r2SCAN+U predicts that Fe3Cr2Ti(PO4)6 in P1 has a convex hull distance ΔE_hull of 62 meV/atom and a calculated density of 3.42 g/cm³.